Calculated properties

formula & space group & method & result \\
\hline
BaEuAl4O8 & P-31m & r2SCAN meta-GGA & conventional cell volume (14 atoms) 189.8 Å³; volume per atom 13.56 Å³ \\
FePd2Au & R-3m & PET-OMat-S (machine-learned potential) & unit-cell volume (hexagonal axes, Z = 3) 183.9 Å³ \\
La$_{2}$BiTe & I4$_{1}$/amd & r2SCAN+SOC & cell volume V 568.4 Å³; number of formula units Z 4; volume per atom 35.52 Å³ \\
LiAg$_{2}$IBr$_{2}$ & I-4m2 & r2SCAN+rVV10 & unit-cell volume 351.5 Å³; number of atoms in the cell 12 \\
Cs$_{2}$AgVSe$_{2}$S$_{2}$ & Fdd2 & r2SCAN meta-GGA & unit-cell volume 2122 Å³; number of atoms in the cell 64 \\
TiRu$_{2}$Al & P4/mmm & DFT (PBE) & conventional cell volume (4 atoms) 56.44 Å³ \\
Sr2CuTl2O6 & Cmce & MACE-MPA-0 (machine-learned potential) & volume of the unit cell (44 atoms) 664.7 Å³ \\
VNi$_{3}$Sb$_{4}$ & P6$_{3}$/mmc & r2SCAN meta-GGA & unit-cell volume 289.0 Å³; number of atoms in the cell 16 \\
CrZnP$_{2}$ & P6$_{3}$/mmc & r2SCAN meta-GGA & unit cell volume (8 atoms) 120.6 Å³ \\
K2Cu4O3 & I-4m2 & HSEsol & unit cell volume (72 atoms) 1282 Å³ \\
HfN & Immm & MACE-MPA-0 (machine-learned potential) & volume of the unit cell (4 atoms) 46.59 Å³ \\
monoclinic Ga$_{2}$S$_{3}$ & - & r2SCAN+rVV10 & cell volume V (20 atoms) 428.6 Å³; volume per atom 21.43 Å³ \\
Ba$_{4}$N$_{4}$ClF & C2 & DFT (PBEsol) & volume of the conventional unit cell 432.4 Å³; number of formula units Z 2 \\
LiCuIn$_{2}$Se$_{4}$ & I-42m & DFT-LDA & conventional cell volume (Z = 2) 390.2 Å³; volume per atom 24.39 Å³ \\
CuNiCl$_{4}$ & I-4 & r2SCAN meta-GGA & volume of the conventional unit cell 294.6 Å³; number of formula units Z 2 \\
Co$_{2}$IrSi$_{6}$ & Immm & DFT (PBE) & unit cell volume 246.5 Å³; number of formula units Z 2 \\
Mg2SeTe & P-4m2 & SCAN & volume of the conventional unit cell 118.4 Å³; number of atoms in the cell 4 \\
YScCu & I4mm & DFT (PBEsol) & conventional cell volume (6 atoms) 128.9 Å³; volume per atom 21.48 Å³ \\
Mg$_{3}$CuO$_{4}$ & Pm-3m & r2SCAN meta-GGA & cell volume V (8 atoms) 73.97 Å³ \\
rutile SnO$_{2}$ & P4$_{2}$/mnm & MACE-MPA-0+D3(BJ) (machine-learned potential) & unit-cell volume (Z = 2) 73.98 Å³; volume per atom 12.33 Å³ \\
Ti3Nb2Sb & Pmm2 & r2SCAN meta-GGA & cell volume V (Z = 4) 433.0 Å³ \\
MnAu$_{8}$Al$_{2}$ & P-1 & r2SCAN meta-GGA & unit cell volume (Z = 1) 190.5 Å³ \\
NbSi & Pnma & r2SCAN meta-GGA & volume of the conventional unit cell 123.0 Å³; number of atoms in the cell 8; volume per atom 15.37 Å³ \\
SnS$_{2}$ & P4$_{2}$/mnm & DFT (PBEsol) & cell volume V (6 atoms) 139.5 Å³ \\